Computed values

Formula  Symmetry  Functional  Mean linear thermal expansion coefficient at 300 K from r2SCAN [ppm/°C]  r²SCAN mean coefficient of linear thermal expansion (CLTE) between 300 and 1000 K [ppm/°C]  Grüneisen γ (300 K, r²SCAN)  Constant-volume thermal pressure coefficient at 300 K from the r2SCAN functional [MPa/K]  observed
Si2ON2  Cmc21, #36  r2SCAN, quasi-harmonic to first order  1.1  2.6  0.24  0.45  linear thermal expansion coefficient = 4.3 10⁻⁶/K (ceramic, 298 to 1273 K)